First-principles data

Compound	Space group	Method	Result
MgGeNP	P3m1	PBEsol	cell volume (Z = 1) 66.89 Å³
PdNiCa₂	Fm3̄m	r²SCAN	cell volume V (Z = 4) 329.8 Å³
L10 PdZn	P4/mmm	LDA	unit cell volume (2 atoms) 26.34 Å³
Ti₃ZrN₄	Cmmm	GFN1-xTB (tight binding)	cell volume V (32 atoms) 301.2 Å³
Hf3Ti2Ge3	P63/mcm	PBEsol	volume of the conventional unit cell (16 atoms) 275.2 Å³; volume per atom 17.20 Å³
SnSSe	P3m1	r2SCAN+rVV10	cell volume 223.0 Å³; number of atoms in the cell 9; volume per atom 24.78 Å³
WMo3S8	P-6m2	HSE06+D3(BJ)	conventional cell volume 200.0 Å³; number of atoms in the cell 12; volume per atom 16.67 Å³
GaInPSb	Pmm2	PBEsol	unit-cell volume (4 atoms) 107.4 Å³
SnGa₂K₂	I4/mmm	r²SCAN	volume of the unit cell 632.2 Å³; number of atoms in the cell 20
cubic germanium telluride	Fm3̄m	LDA	unit cell volume (8 atoms) 203.8 Å³
In₆PAs₅	Cm	r²SCAN	unit cell volume 672.3 Å³; number of atoms in the cell 24
CdCN₃H₆I₃	Cc	r2SCAN+rVV10	unit cell volume (Z = 4) 1038 Å³; volume per atom 18.53 Å³
ReFe₃Sr₄O₁₂	Im3̄m	r2SCAN+U	unit cell volume (Z = 2) 491.2 Å³
silver metaborate (AgBO₂)	I4̄2d	PBE	volume of the conventional unit cell (16 atoms) 151.7 Å³
Hf₁₂CsN₁₅	P6̄2m	r²SCAN	unit cell volume (28 atoms) 422.8 Å³
KMgSb	P4/nmm	PBEsol	volume of the unit cell (6 atoms) 186.1 Å³
V₂Ta₅Ti₂Ge₃C₆	P6̄m2	r²SCAN	cell volume (Z = 2) 447.8 Å³; volume per atom 12.44 Å³
In2GeSiO7	Pm	PBE	unit cell volume (Z = 2) 282.0 Å³; volume per atom 12.82 Å³
AlInCu₂Se₄	P3̄m1	SevenNet-l3i5 (machine-learned potential)	unit cell volume 198.2 Å³; number of formula units Z 1
Os₃V₅B₁₂	P6̄m2	r²SCAN	conventional cell volume 175.6 Å³; number of atoms in the cell 20
CuBiOI₂	P4/nmm	r2SCAN+rVV10	volume of the unit cell (Z = 2) 251.1 Å³; volume per atom 25.11 Å³
molybdenum disilicide (MoSi₂)	Cmcm	r2SCAN-L	unit cell volume (12 atoms) 164.4 Å³
ZnSe	P63/mmc	PBE+D3(BJ)	unit cell volume (Z = 2) 74.30 Å³
PbZnSe2	I-42d	SCAN+rVV10	unit-cell volume 419.0 Å³; number of formula units Z 4